Compound, Symmetry, Functional, Result
In2PtPdSr, No. 129, r²SCAN, C_abs/V of a small sphere in water (400–700 nm) 31 μm²/μm³; C_abs/V of a small sphere in water (700–1350 nm) 5.1 μm²/μm³
Nb5Se4, No. 87, r²SCAN+DMFT at 600 K with a fixed double counting, magnetic-ion share of the DMFT DOS at the gap edge where that share is smaller (0 if gapless or if a wide band sets the gap) 0.00 %